[MACE-MPA-0 (machine-learned potential)] Cu1 In2 Na1 Se4 (I-42m): VRH shear modulus G = 11.85 GPa, isotropic Young's modulus in the Voigt–Reuss–Hill (VRH) scheme = 32.29 GPa, elastic tensor component C11 = 49.41 GPa, elastic tensor component C12 = 35.21 GPa, elastic tensor component C13 = 33.27 GPa, elastic tensor component C33 = 48.71 GPa
[r²SCAN with spin–orbit coupling] C12H10O2 (P-1): magnitude of the valence-band spin splitting = 0.00 meV, linear-in-k valence-band spin-splitting parameter = 0.00 eV Å, conduction-electron spin splitting = 0.00 meV, CB spin-splitting coefficient α = 0.00 eV Å
[r²SCAN] Ta1 Ti2 Zn3 (P4/mmm): Ti 3d electron count per atom (filled states) = 3.2, DOS-weighted average of E − EF over occupied Ti 3d states = -1.49 eV, Ta 5d electron count per atom (filled states) = 4.5, DOS-weighted average of E − EF over occupied Ta 5d states = -2.10 eV, Zn 3d electron count per atom (filled states) = 9.9, DOS-weighted average of E − EF over occupied Zn 3d states = -7.29 eV
[r²SCAN+U] ScCrO3 (Pnma): vibrational contribution to the free energy at 50 K = 73 meV atom⁻¹, vibrational contribution to the free energy at 100 K = 73 meV atom⁻¹, vibrational contribution to the free energy at 200 K = 67 meV atom⁻¹, vibrational contribution to the free energy at 298 K = 54 meV atom⁻¹, vibrational contribution to the free energy at 600 K = -19 meV atom⁻¹, vibrational contribution to the free energy at 1000 K = -172 meV atom⁻¹